First-principles data

CdCr2Se4 spinel by RPBE -> longitudinal speed of sound 4.15 km/s, transverse speed of sound 2.15 km/s, Debye temperature 248 K [measured: Debye temperature 360 K (spinel, 90 K)]
Pm-3m LaAlO3(110) on I-42d CuGaS2(101), fit 2 by r2SCAN+rVV10 with HSE06 band edges -> valence offset (film less substrate) -2.53 eV, conduction offset (film less substrate) 0.158 eV
cubic TiC(100)/tetragonal TiGa3(001) by r2SCAN+rVV10 -> work of separation 2.37 J/m², shortest distance across 2.06 Å, contact potential 0.250 eV
Cs2TlScF6 (Fm-3m, no. 225) by r2SCAN meta-GGA -> energy above hull 0.0 meV/atom, cohesive energy 4.62 eV/atom, density 5.08 g/cm³, formation energy with spin-orbit coupling -3.323 eV/atom
TaN(10-10) [P-62m]/orthorhombic SnWO4(010) by r2SCAN+rVV10 -> shortest distance across 2.14 Å
C12H10N2NiO4 (C2/c, no. 15) by r2SCAN+rVV10 -> nearest neighbours (H–C) 1.08 Å, nearest neighbours (C–O) 1.25 Å, nearest neighbours (N–C) 1.34 Å, nearest neighbours (Ni–O) 2.04 Å
CaAl4O7 (C2/c), interstitial O, in the growth that favours it most by r2SCAN with HSE06 band edges (remark: further charges may be stable) -> formation energy with Fermi level in mid gap 2.00 eV
ZrTiPdAu (P4mm, no. 99) by r2SCAN meta-GGA -> states at the Fermi level 0.51 per eV per atom